First-principles data

formula & space group & theory & remark & c-axis Seebeck coefficient α$_{c}$ (undoped, T = 300 K) [μV/K] & c-axis Seebeck coefficient α$_{c}$ (undoped, T = 600 K) [μV/K] & c-axis Seebeck coefficient α$_{c}$ (undoped, T = 900 K) [μV/K] \\
\hline
RuSbAs & #31 & r²SCAN + spin-orbit coupling & The undoped crystal's own electrons and holes change the coefficient by 10 μV/K or more up to 10¹⁹ per cm³ at 600 K and up to 10²⁰ at 900 K, and the second set's often at heavier doping and lower temperature too. Those values hang on the gap, and on giving electrons and holes the same relaxation time. r2SCAN usually makes a gap too narrow. HSE06 gives these bands a gap of 0.72 eV & 407 & 255 & 180 \\